Calculations on TaVS5 (I4mm) with GGA-PBEsol yield a volume of the unit cell (14 atoms) of 434.6 Å³.
Calculations on HfTi2AlN (Cmcm) with GGA-PBEsol yield a volume of the conventional unit cell (Z = 4) of 290.0 Å³ and a volume per atom of 14.50 Å³.
Calculations on La2Ir2Au (P2/m) with GGA-PBEsol yield a unit cell volume of 113.9 Å³ and a number of atoms in the cell of 5.
With r2SCAN meta-GGA, we obtain for Sr2PdAl2 (Immm) a cell volume V (Z = 2) of 260.1 Å³.
With r2SCAN meta-GGA, we obtain for TiNb15Co16Ge12Si4 (R3m) a volume of the unit cell (hexagonal axes, Z = 3) of 2163 Å³.
With HSEsol, we obtain for CaY2Se4 (C2/m) a cell volume V of 393.3 Å³, a number of atoms in the cell of 14 and a volume per atom of 28.09 Å³.
Calculations on Pd2Pt6In (Imm2) with r2SCAN meta-GGA yield a unit cell volume (18 atoms) of 280.0 Å³.
With r2SCAN+D3(BJ), we obtain for KYSe2 (P-3m1) a volume of the conventional unit cell (Z = 1) of 115.5 Å³.
With r2SCAN meta-GGA, we obtain for In4PSb3 (R3m) a unit cell volume (hexagonal axes, 24 atoms) of 786.4 Å³ and a volume per atom of 32.77 Å³.
Calculations on YAl2Cu3O6 (C2/m) with MACE-MPA-0+D3(BJ) (machine-learned potential) yield a volume of the unit cell (24 atoms) of 278.2 Å³.
With SevenNet-l3i5 (machine-learned potential), we obtain for MgAgZn2Se4 (C2) a unit-cell volume of 402.8 Å³ and a number of formula units Z of 2.
With r2SCAN meta-GGA, we obtain for Sr8MgPd2 (C2/m) a unit cell volume of 884.4 Å³ and a number of formula units Z of 2.
Calculations on matlockite PbFCl with r2SCAN meta-GGA yield a cell volume V of 122.3 Å³, a number of formula units Z of 2 and a volume per atom of 20.38 Å³.
With revPBE, we obtain for berthierite (FeSb2S4) (Pnma) (remark: it relaxed far from the starting structure) a cell volume V of 691.9 Å³ and a number of formula units Z of 4.
With MACE-MPA-0 (machine-learned potential), we obtain for Hg4Se3Te (Cm) a unit-cell volume of 521.4 Å³ and a number of formula units Z of 2.
With GGA-PBE, we obtain for A15 Ti3Ir (Pm-3n) a cell volume of 126.2 Å³ and a number of atoms in the cell of 8.
Calculations on MgPt5P (P4/mmm) with HSEsol yield a cell volume (7 atoms) of 103.3 Å³.
Calculations on La3PtI3 (I4132) with r2SCAN+rVV10 yield a unit cell volume of 2010 Å³, a number of atoms in the cell of 56 and a volume per atom of 35.89 Å³.
With SevenNet-0 (machine-learned potential), we obtain for CsSr2O6I (R3) a unit cell volume (hexagonal axes) of 553.3 Å³ and a number of atoms in the cell of 30.
With r2SCAN meta-GGA, we obtain for In3Ga3PAs5 (Pmm2) a volume of the conventional unit cell (12 atoms) of 300.8 Å³.
With r2SCAN+rVV10, we obtain for NaBi3Se4 (Pm-3m) a volume of the unit cell (8 atoms) of 216.5 Å³.
With N12, we obtain for Mn5Pd (P-3m1) (remark: doubtful) a unit cell volume of 67.04 Å³ and a number of formula units Z of 1.
Calculations on NdSCl (P4/nmm) with r2SCAN meta-GGA yield a unit cell volume of 136.0 Å³ and a number of atoms in the cell of 6.
With r2SCAN+rVV10, we obtain for K2Sc2SnS6 (C2/m) a volume of the conventional unit cell (Z = 2) of 542.1 Å³.